DFT-PBEsol gives rock-salt LaS (Fm-3m) a cell volume V (Z = 4) of 195.7 Å³ and a volume per atom of 24.46 Å³.
PET-MAD-S 1.6+D3(BJ) (machine-learned potential) predicts that InSbSe (Pm) has a cell volume V (Z = 2) of 198.2 Å³.
DFT-r2SCAN predicts that In5Fe (I4/mcm) has a cell volume V of 552.9 Å³, a number of formula units Z of 4 and a volume per atom of 23.04 Å³.
DFT-PBE predicts that Ge has a cell volume V of 191.1 Å³ and a number of atoms in the cell of 8.
DFT-PBE predicts that rutile HfO2 (P42/mnm) has a cell volume V (Z = 2) of 76.14 Å³.
MACE-MPA-0 (machine-learned potential) gives ordered Sr0.5Ba0.5O2 (C2/m) a cell volume V (12 atoms) of 193.2 Å³.
r2SCAN+U predicts that Ti3Al2O5 (P2_1/m) has a cell volume V (40 atoms) of 412.8 Å³ and a volume per atom of 10.32 Å³.
DFT-r2SCAN predicts that Al3NAsSb (P3m1) has a cell volume V (6 atoms) of 121.6 Å³ and a volume per atom of 20.26 Å³.
r2SCAN+rVV10 gives C7H7BrN2O (P-1) a cell volume V of 369.7 Å³ and a number of formula units Z of 2.
DFT-PBEsol predicts that Heusler SnNi2U has a cell volume V of 259.5 Å³, a number of formula units Z of 4 and a volume per atom of 16.22 Å³.
r2SCAN+U predicts that PuRbGe2Cl8 (P-1) has a cell volume V (Z = 1) of 389.8 Å³.
DFT-r2SCAN predicts that Ga2NbTi (I4/mmm) has a cell volume V (8 atoms) of 126.7 Å³.
PET-OMAD-S (machine-learned potential) gives Ag2AlIn (Pmm2) a cell volume V (4 atoms) of 72.36 Å³.
DFT-PBEsol predicts that TiAgScSe4 (Imma) has a cell volume V (Z = 4) of 643.5 Å³.
DFT-r2SCAN gives Pb (Fm-3m) a cell volume V (4 atoms) of 124.7 Å³.
DFT-r2SCAN gives Fe8Ti3Mg (R3m) (remark: doubtful) a cell volume V (hexagonal axes) of 482.5 Å³ and a number of formula units Z of 3.